Within r²SCAN+rVV10, Cs3PbSb3 in Cm is found to have a volume of the unit cell of 625.4 Å³ and a number of formula units Z of 2.

Within TM, orthorhombic indium chloride (InCl) in #63 (remark: doubtful: it relaxed to a cell whose proportions differ from the given one's by over 8%) is found to have a volume of the unit cell of 217.3 Å³ and a number of formula units Z of 4.

Within PBE, cubic intermetallic Ru2FePb in #225 is found to have a volume of the unit cell of 251.6 Å³ and a number of atoms in the cell of 16.

tetragonal intermetallic HfGa in #123 was studied in r2SCAN, where its volume of the unit cell (2 atoms) equals 36.10 Å³ and its volume per atom equals 18.05 Å³.

Within SevenNet-l3i5 (machine-learned potential), orthorhombic intermetallic Ni2Pt2Ag5 in #71 is found to have a volume of the unit cell (Z = 2) of 289.0 Å³.

Within Stillinger-Weber (force field), trigonal cadmium zinc selenide (Cd5ZnSe6) in #157 is found to have a volume of the unit cell (12 atoms) of 321.7 Å³ and a volume per atom of 26.81 Å³.

Within r2SCAN, K2TlPO4 in I-42m is found to have a volume of the unit cell of 284.1 Å³, a number of formula units Z of 2 and a volume per atom of 17.76 Å³.

Within HSE06, monoclinic strontium manganese tungsten oxide (Sr2MnWO6) in #14 is found to have a volume of the unit cell of 258.2 Å³ and a number of formula units Z of 2.